Within r²SCAN, monoclinic Cu1 O5 Os1 Sr1 [C2/c] is found to have an energy above hull of 22 meV/atom, a cohesive energy of 5.10 eV/atom, a states at Fermi level of 0.30 per eV per atom, an unenhanced Sommerfeld coefficient of 5.68 mJ/(mol K²), a density of 6.69 g/cm³ and a formation energy with spin-orbit coupling of -1.602 eV/atom.
cubic Al1 Mn2 Ti1 [Fm-3m] was studied in r²SCAN, where its energy above hull equals 0.0 meV/atom, its cohesive energy equals 3.98 eV/atom, its states at Fermi level equals 0.47 per eV per atom, its unenhanced Sommerfeld coefficient equals 4.44 mJ/(mol K²) and its density equals 5.72 g/cm³.
Within r²SCAN, hexagonal Ir1 La3 Pt1 Rh1 Sn3 [P-6] is found to have an energy above hull of 0.0 meV/atom, a cohesive energy of 5.44 eV/atom, a states at Fermi level of 0.51 per eV per atom, an unenhanced Sommerfeld coefficient of 10.89 mJ/(mol K²), a density of 9.98 g/cm³ and a formation energy with spin-orbit coupling of -1.006 eV/atom.
Within r²SCAN, orthorhombic Ag1 Mg1 Pd4 [Cmmm] is found to have an energy above hull of 30 meV/atom, a cohesive energy of 3.81 eV/atom, a states at Fermi level of 0.45 per eV per atom, an unenhanced Sommerfeld coefficient of 6.30 mJ/(mol K²) and a density of 10 g/cm³.
Within r²SCAN, hexagonal Ge2 Ni6 P1 [P-62m] is found to have an energy above hull of 0.0 meV/atom, a cohesive energy of 4.72 eV/atom, a states at Fermi level of 0.21 per eV per atom, an unenhanced Sommerfeld coefficient of 4.59 mJ/(mol K²) and a density of 8.50 g/cm³.
Within r²SCAN, tetragonal Rh1 Ta5 [P4/mmm] is found to have an energy above hull of 41 meV/atom, a cohesive energy of 7.74 eV/atom, a states at Fermi level of 0.76 per eV per atom, an unenhanced Sommerfeld coefficient of 10.74 mJ/(mol K²), a density of 16.16 g/cm³ and a formation energy with spin-orbit coupling of -0.211 eV/atom.
Mg2Co3Ga [R-3m] was studied in r²SCAN, where its energy above hull equals 0.0 meV/atom, its cohesive energy equals 3.55 eV/atom, its states at Fermi level equals 0.31 per eV per atom, its unenhanced Sommerfeld coefficient equals 4.38 mJ/(mol K²) and its density equals 5.86 g/cm³.
tetragonal Bi1 Pd1 Ti1 [I4/mmm] was studied in r²SCAN, where its energy above hull equals 5 meV/atom, its cohesive energy equals 4.09 eV/atom, its states at Fermi level equals 0.61 per eV per atom, its unenhanced Sommerfeld coefficient equals 4.32 mJ/(mol K²), its density equals 9.93 g/cm³ and its formation energy with spin-orbit coupling equals -0.363 eV/atom.
Within r²SCAN+rVV10, Ti5Te6Se2 [C2/m] is found to have an energy above hull of 6 meV/atom, a cohesive energy of 4.45 eV/atom, a states at Fermi level of 0.37 per eV per atom, an unenhanced Sommerfeld coefficient of 11.4 mJ/(mol K²), a density of 5.97 g/cm³ and a formation energy with spin-orbit coupling of -0.983 eV/atom.
Within r²SCAN, Gd3Ni [Pnma] is found to have an energy above hull of 6 meV/atom, a cohesive energy of 4.34 eV/atom, a states at Fermi level of 1.01 per eV per atom, an unenhanced Sommerfeld coefficient of 9.56 mJ/(mol K²) and a density of 8.07 g/cm³.
orthorhombic Au6 Pt6 Sr1 [Immm] was studied in r²SCAN, where its energy above hull equals 40 meV/atom, its cohesive energy equals 4.58 eV/atom, its states at Fermi level equals 0.50 per eV per atom, its unenhanced Sommerfeld coefficient equals 15.5 mJ/(mol K²), its density equals 17.18 g/cm³ and its formation energy with spin-orbit coupling equals -0.228 eV/atom.
Within r²SCAN, monoclinic Al1 Sr5 [C2/m] is found to have an energy above hull of 55 meV/atom, a cohesive energy of 2.13 eV/atom, a states at Fermi level of 0.73 per eV per atom, an unenhanced Sommerfeld coefficient of 10.32 mJ/(mol K²) and a density of 2.70 g/cm³.
Ir3Ge2 [Cmcm] was studied in r²SCAN, where its energy above hull equals 82 meV/atom, its cohesive energy equals 6.01 eV/atom, its states at Fermi level equals 0.30 per eV per atom, its unenhanced Sommerfeld coefficient equals 3.55 mJ/(mol K²), its density equals 16.09 g/cm³ and its formation energy with spin-orbit coupling equals -0.157 eV/atom.
orthorhombic Nb6 Sn5 [Immm] was studied in r²SCAN, where its energy above hull equals 0.0 meV/atom, its cohesive energy equals 5.17 eV/atom, its states at Fermi level equals 0.50 per eV per atom, its unenhanced Sommerfeld coefficient equals 12.9 mJ/(mol K²), its density equals 8.64 g/cm³ and its formation energy with spin-orbit coupling equals -0.184 eV/atom. As measured, it has a density of 8.6 g/cm³.
monoclinic Fe2 Ga1 Ni6 [C2/m] was studied in r²SCAN, where its energy above hull equals 45 meV/atom, its cohesive energy equals 4.60 eV/atom, its states at Fermi level equals 0.72 per eV per atom, its unenhanced Sommerfeld coefficient equals 15.21 mJ/(mol K²) and its density equals 8.85 g/cm³.
Within r²SCAN, orthorhombic Al1 Y1 [Cmcm] is found to have an energy above hull of 9 meV/atom, a cohesive energy of 4.33 eV/atom, a states at Fermi level of 0.64 per eV per atom, an unenhanced Sommerfeld coefficient of 3.02 mJ/(mol K²) and a density of 3.76 g/cm³. When Al1 Y1 (Cmcm) is measured, the density is 3.921 g/cm³ (X-ray density).
Within r²SCAN, TiTaNi14 [P4/mmm] is found to have an energy above hull of 33 meV/atom, a cohesive energy of 5.03 eV/atom, a states at Fermi level of 0.74 per eV per atom, an unenhanced Sommerfeld coefficient of 28.0 mJ/(mol K²), a density of 9.77 g/cm³ and a formation energy with spin-orbit coupling of -0.170 eV/atom.
orthorhombic C2 Ti2 V1 [Cmcm] was studied in r²SCAN, where its energy above hull equals 115 meV/atom, its cohesive energy equals 6.58 eV/atom, its states at Fermi level equals 0.51 per eV per atom, its unenhanced Sommerfeld coefficient equals 6.05 mJ/(mol K²) and its density equals 5.28 g/cm³.
Within r²SCAN, cubic ordered Hf₀.₇₅Ti₀.₂₅N [Pm-3m] is found to have an energy above hull of 42 meV/atom, a cohesive energy of 7.25 eV/atom, a states at Fermi level of 0.35 per eV per atom, an unenhanced Sommerfeld coefficient of 1.64 mJ/(mol K²), a density of 11.89 g/cm³ and a formation energy with spin-orbit coupling of -1.878 eV/atom.
Within r²SCAN, orthorhombic In1 Mg5 Pt6 [Immm] is found to have an energy above hull of 0.0 meV/atom, a cohesive energy of 4.62 eV/atom, a states at Fermi level of 0.19 per eV per atom, an unenhanced Sommerfeld coefficient of 5.5 mJ/(mol K²), a density of 12.31 g/cm³ and a formation energy with spin-orbit coupling of -0.827 eV/atom.
Within r²SCAN, tetragonal Pd1 Rh3 Ti8 [P4/mmm] is found to have an energy above hull of 2 meV/atom, a cohesive energy of 5.44 eV/atom, a states at Fermi level of 0.48 per eV per atom, an unenhanced Sommerfeld coefficient of 13.7 mJ/(mol K²) and a density of 7.18 g/cm³.
tetragonal Hf2 In1 Nb2 [I4/mmm] was studied in r²SCAN, where its energy above hull equals 0.0 meV/atom, its cohesive energy equals 5.75 eV/atom, its states at Fermi level equals 0.81 per eV per atom, its unenhanced Sommerfeld coefficient equals 9.50 mJ/(mol K²), its density equals 10.77 g/cm³ and its formation energy with spin-orbit coupling equals -0.156 eV/atom.
tetragonal In2 O1 Sc2 Y2 [I4/mmm] was studied in r²SCAN, where its energy above hull equals 0.0 meV/atom, its cohesive energy equals 4.79 eV/atom, its states at Fermi level equals 0.17 per eV per atom, its unenhanced Sommerfeld coefficient equals 2.87 mJ/(mol K²) and its density equals 5.44 g/cm³.
hexagonal Ca3 Ge2 In3 Pd1 [P-62m] was studied in r²SCAN, where its energy above hull equals 0.0 meV/atom, its cohesive energy equals 3.52 eV/atom, its states at Fermi level equals 0.25 per eV per atom, its unenhanced Sommerfeld coefficient equals 5.31 mJ/(mol K²) and its density equals 5.75 g/cm³.
monoclinic F2 Te1 V1 [P2/c] was studied in r²SCAN+U+rVV10, where its energy above hull equals 147 meV/atom, its states at Fermi level equals 0.20 per eV per atom, its unenhanced Sommerfeld coefficient equals 1.88 mJ/(mol K²), its density equals 4.87 g/cm³ and its formation energy with spin-orbit coupling equals -2.104 eV/atom.
tetragonal Ru2 Sc1 Sn1 [P4/mmm] was studied in r²SCAN, where its energy above hull equals 90 meV/atom, its cohesive energy equals 5.41 eV/atom, its states at Fermi level equals 0.46 per eV per atom, its unenhanced Sommerfeld coefficient equals 4.36 mJ/(mol K²), its density equals 9.27 g/cm³ and its formation energy with spin-orbit coupling equals -0.441 eV/atom.
tetragonal Ag1 Au2 In2 Mg5 [P4/mbm] was studied in r²SCAN, where its energy above hull equals 76 meV/atom, its cohesive energy equals 2.59 eV/atom, its states at Fermi level equals 0.32 per eV per atom, its unenhanced Sommerfeld coefficient equals 7.6 mJ/(mol K²), its density equals 6.78 g/cm³ and its formation energy with spin-orbit coupling equals -0.294 eV/atom.
tetragonal Al1 Ga4 Ni1 [I4/mcm] was studied in r²SCAN, where its energy above hull equals 48 meV/atom, its cohesive energy equals 3.46 eV/atom, its states at Fermi level equals 0.17 per eV per atom, its unenhanced Sommerfeld coefficient equals 2.46 mJ/(mol K²) and its density equals 6.49 g/cm³.
Ba2Pd6AuGe [C2/m] was studied in r²SCAN, where its energy above hull equals 28 meV/atom, its cohesive energy equals 4.18 eV/atom, its states at Fermi level equals 0.33 per eV per atom, its unenhanced Sommerfeld coefficient equals 7.7 mJ/(mol K²), its density equals 8.87 g/cm³ and its formation energy with spin-orbit coupling equals -0.579 eV/atom.
Within r²SCAN, BaMgZn2Ga2 [P-3m1] is found to have an energy above hull of 28 meV/atom, a cohesive energy of 2.40 eV/atom, a states at Fermi level of 0.42 per eV per atom, an unenhanced Sommerfeld coefficient of 5.94 mJ/(mol K²) and a density of 5.40 g/cm³.
monoclinic Ga3 N3 Ti4 Y2 [C2/c] was studied in r²SCAN, where its energy above hull equals 18 meV/atom, its cohesive energy equals 5.50 eV/atom, its states at Fermi level equals 0.48 per eV per atom, its unenhanced Sommerfeld coefficient equals 13.6 mJ/(mol K²) and its density equals 5.93 g/cm³.
Within r²SCAN, tetragonal Ge2 Rh2 Y1 [I4/mmm] is found to have an energy above hull of 0.0 meV/atom, a cohesive energy of 5.51 eV/atom, a states at Fermi level of 0.48 per eV per atom, an unenhanced Sommerfeld coefficient of 5.65 mJ/(mol K²) and a density of 8.40 g/cm³.